According to MACE-MPA-0 (machine-learned potential), Ge<sub>5</sub>Si<sub>4</sub>C [No. 44] (remark: without LO-TO splitting) has a highest-frequency Γ mode without LO–TO splitting of 504 cm-1. According to DFT-PBEsol, LaLuCo2Si2 [Imma] (+2.4% uniaxial strain along [100]) has a lowest Γ-point phonon frequency excluding acoustic modes (imaginary reported as negative) of 92.06 cm-1. At the hybrid DFT (HSE06) level, K<sub>3</sub>Co<sub>2</sub>Br<sub>8</sub> (potassium cobalt bromide) [No. 166] shows a calculated electronic band gap of 0.0 eV. At the rMGGAC level, Ba<sub>3</sub>BeN<sub>2</sub>O [No. 123] (remark: doubtful) shows a reciprocal of the direction-averaged inverse hole effective mass of 0.945 mₑ. According to r²SCAN+rVV10, Sr2AgCl6 [P21/c] has a ΔH<sub>f</sub> of -2.1 eV/atom. According to r²SCAN with HSE06 band edges, an AlIn gate on amorphous ZrO<sub>2</sub> (remark: a learned potential made the glass; doubtful) has a Schottky barrier to the valence band of 4.238 eV. According to r²SCAN + SOC, Tl5AsBr8 [F-43m] has a r2SCAN E<sub>g</sub> w/ SOC of 2.10 eV. According to DFT (r2SCAN), calcite-type AlBO3 [R-3c] (at 300 K) has a lattice thermal conductivity κ<sub>L</sub> of 44 W/m·K, a lattice contribution to thermal conductivity in the isotopically pure limit of 45 W/m·K, a phonon thermal conductivity κ<sub>ph</sub> in grains of size 100 nm of 29 W/m·K, a lattice component of thermal diffusivity of 15 mm²/s, a ρc_v of 2.91 MJ/(m³ K) and a heat-capacity-weighted anharmonic phonon linewidth as a percentage of frequency of 0.55. At the DFT (r2SCAN) level, AgSnO(PO4) [C2/c] (temp. 600 K) shows an upper cut-off frequency enclosing 50% of the integrated spectral thermal conductivity κ(ω) of 93 cm-1 and an upper cut-off frequency enclosing 90% of the integrated spectral thermal conductivity κ(ω) of 476 cm-1. According to DFT-PBEsol, SrRu3Ga2 [P6/mmm] has a total magnetic moment per atom of 0.3 μB per atom. According to hybrid DFT (HSE06), a vanadium-for-platinum substitution in alpha-platinum dioxide [No. 186] has an E(0/+1) - E<sub>VBM</sub> of 0.19 eV, an E<sub>CBM</sub> - E(0/+1) of 2.85 eV, an E(-1/0) - E<sub>VBM</sub> of 1.64 eV and an E<sub>CBM</sub> - E(-1/0) of 1.41 eV. At the DFT (r2SCAN) level, the Sc-Co-Cd compound Sc<sub>3</sub>Co<sub>2</sub>Cd [No. 123] shows a largest sphere-integrated spin magnetic moment of 1.33 Bohr magnetons. According to optB88-vdW, the (0001) facet of Zr<sub>3</sub>N<sub>2</sub> (zirconium nitride) [No. 167] (7.8 Å slab) has a density of states within about 0.2 eV of the Fermi energy of 0.591 states/eV per atom. At the r²SCAN+U level, Li<sub>2</sub>CrCl<sub>4</sub> (lithium chromium chloride) [No. 12] shows a d<sub>NN</sub>(Cr–Cl) of 2.40 Å and a d<sub>NN</sub>(Li–Cl) of 2.53 Å. According to r²SCAN+U+rVV10, Fr<sub>2</sub>VI<sub>5</sub> (francium vanadium iodide) [No. 42] has a hole effective mass along [010] of 0.89 mₑ, a hole effective mass along [001] of 2.4 mₑ and a hole effective mass along [100] of 39 mₑ. According to DFT-PBEsol, KIrSe<sub>2</sub> (potassium iridium selenide) [No. 160] has a lowest Γ-point phonon frequency excluding acoustic modes (imaginary reported as negative) of 97.18 cm-1.